At the r2SCAN level, EuSnSi3O9 [P-6c2] shows a magnetic polarization J of 0.44 T. According to r²SCAN+U, Ba$_2$Cr$_7$Ga$_2$O$_{22}$Sn$_2$Zn$_2$ [P$\bar{3}$m1] has a magnetic polarization J of 0.38 T and a spin polarization at the Fermi level of 100 %.